formula & symmetry & system & method & remark & result \\
\hline
Na$_{3}$CeCr$_{2}$Se$_{6}$ & C2/m & - & r²SCAN & - & magnetisation 0.29 T; spin polarisation at Fermi level 100 % \\
TiAl$_{3}$ & I4/mmm & isolated Ag impurity & r²SCAN & it replaces Al & heat of solution at saturation 0.34 eV; change of volume 2.3 Å³ per solute atom \\